Simulation summary

C14 Laves phase ThTc2
functional: DFT (r2SCAN)
Tc using a Morel–Anderson pseudopotential μ* of 0.10: 3.5 K
Tc using a Morel–Anderson pseudopotential μ* of 0.16: 1.8 K

Sc4GeTe3 in No. 65
functional: PBEsol with spin–orbit coupling
Tc using a Morel–Anderson pseudopotential μ* of 0.10: 0.00 K
Tc using a Morel–Anderson pseudopotential μ* of 0.16: 0.00 K

B2 MgAg in Pm-3m
functional: DFT (r2SCAN)
Tc using a Morel–Anderson pseudopotential μ* of 0.10: 0.00 K
Tc using a Morel–Anderson pseudopotential μ* of 0.16: 0.00 K

Sc2ZrN3 in Immm
functional: DFT (r2SCAN)
Tc using a Morel–Anderson pseudopotential μ* of 0.10: 0.80 K
Tc using a Morel–Anderson pseudopotential μ* of 0.16: 0.00 K

PdAsSe in No. 198
functional: DFT (r2SCAN)
Tc using a Morel–Anderson pseudopotential μ* of 0.10: 1.9 K
Tc using a Morel–Anderson pseudopotential μ* of 0.16: 0.54 K